r²SCAN+rVV10 predicts that indium sulfide (InS) (space group R3m) has a unit cell volume (hexagonal axes, 12 atoms) of 315.8 Å³ and a volume per atom of 26.32 Å³.
DFT (r2SCAN) predicts that ScAuPb (space group F-43m) has a unit cell volume (12 atoms) of 284.4 Å³.
DFT (r2SCAN) gives LaGd2Au2In (space group P-3m1) a unit cell volume of 155.6 Å³ and a number of atoms in the cell of 6.
DFT (r2SCAN) gives francium vanadium telluride (FrVTe₂) (space group C2/c) a unit cell volume of 688.2 Å³ and a number of atoms in the cell of 16.
r²SCAN+U predicts that cesium molybdenum fluoride (CsMoF₅) (space group C2/c) has a unit cell volume of 539.8 Å³, a number of formula units Z of 4 and a volume per atom of 19.28 Å³.
r²SCAN+rVV10 predicts that intermetallic MnRhBi (space group F4̄3m) has a unit cell volume of 241.4 Å³ and a number of atoms in the cell of 12.
vdW-DF-cx gives SbB₂N₃ (space group Fmm2) a unit cell volume (24 atoms) of 269.4 Å³.
r²SCAN+U gives Fe14(BF4)3F39 (space group R3) a unit cell volume (hexagonal axes) of 2603 Å³, a number of atoms in the cell of 204 and a volume per atom of 12.76 Å³.